Computed values

DFT (PBEsol) predicts that PbMg4SiO8 (#216) (remark: doubtful) has a direction-averaged hole mass m_h (harmonic mean) of 3.402 mₑ.

DFT-LDA gives famatinite-type Ga3InP4 (on the lattice of InAl3P4) a direction-averaged hole mass m_h (harmonic mean) of 0.199 mₑ.

DFT (PBEsol) gives half-Heusler NiTiSi a direction-averaged hole mass m_h (harmonic mean) of 1.143 mₑ, a Hill shear modulus of 100.5 GPa, a Young's modulus (Voigt–Reuss–Hill average) of 252.1 GPa, a C11 of 289.2 GPa and a C12 of 112.0 GPa.

BLYP gives TiSiO4 (P-3m1) a direction-averaged hole mass m_h (harmonic mean) of 1.125 mₑ.

PBE+SOC predicts that halite (NaCl) has a direction-averaged hole mass m_h (harmonic mean) of 1.295 mₑ.

PBE+D4 predicts that cubic diamond (C) (-0.8% uniaxial strain along [001]) has a direction-averaged hole mass m_h (harmonic mean) of 0.338 mₑ, a total energy per atom referenced to zero strain of 1.186 meV per atom and a uniaxial stress (+ tensile, − compressive) of -8.426 GPa. In experiments on unstrained C (diamond, Fd-3m), the hole mass is 0.75 m_e (300 K, density-of-states).

DFT (PBEsol) predicts that rock-salt CsF (at 2 GPa) has a direction-averaged hole mass m_h (harmonic mean) of 1.613 mₑ.

DFT (PBE) predicts that rock-salt PbSe (+3.6% uniaxial strain along [001]) has a direction-averaged hole mass m_h (harmonic mean) of 0.135 mₑ, a total energy per atom referenced to zero strain of 11.47 meV per atom and a uniaxial stress (+ tensile, − compressive) of 3.227 GPa. Experimentally, unstrained PbSe (Fm-3m) has a hole mass of 0.34 m_e (300 K).